Calculations on Mg3NiSb (space group R3m) with r2SCAN+rVV10 yield a unit cell volume (hexagonal axes, 210 atoms) of 4473 Å³. Calculations on InRh₂Cd (space group Fm-3m, #225) with SevenNet-0 (machine-learned potential) yield a unit cell volume of 271.0 Å³ and a number of formula units Z of 4. Calculations on WTiO₅ (space group Pmn2₁, #31) with PET-OMat-S (machine-learned potential) yield a conventional cell volume of 190.0 Å³ and a number of atoms in the cell of 14. Calculations on PbCs₂GeBr₆ (space group I4/m, #87) with PET-OMAD-S (machine-learned potential) yield a volume of the conventional unit cell (20 atoms) of 719.8 Å³. With r2SCAN meta-GGA, we obtain for Na₂CO₃ (space group P2₁/m, #11) a unit cell volume (Z = 2) of 143.2 Å³. Calculations on RuOS (space group Pmn2₁, #31) with DFT (PBE) yield a conventional cell volume of 74.41 Å³ and a number of atoms in the cell of 6. Calculations on ordered Mg₀.₂Hg₀.₈S (space group P6₃mc, #186) with r2SCAN meta-GGA yield a volume of the unit cell of 509.0 Å³, a number of atoms in the cell of 20 and a volume per atom of 25.45 Å³. Calculations on Bi₃SbSe₃Te₃ (space group R3m, #160) with GFN1-xTB (tight binding) yield a volume of the unit cell (hexagonal axes, 30 atoms) of 831.9 Å³. With r2SCAN+rVV10, we obtain for BiSeCl (space group Pnma, #62) a cell volume of 368.3 Å³ and a number of atoms in the cell of 12. Calculations on GaPt₄Fe₃ (space group Pmmm, #47) with r2SCAN meta-GGA yield a unit cell volume (Z = 1) of 113.0 Å³. Calculations on WV₄Pa₃YSi₃O₂₈ (space group P1, #1) with r2SCAN+U yield a volume of the conventional unit cell of 742.8 Å³ and a number of atoms in the cell of 40. With r2SCAN+rVV10, we obtain for NbRuSi (space group F-43m) a unit cell volume of 203.1 Å³, a number of atoms in the cell of 12 and a volume per atom of 16.93 Å³.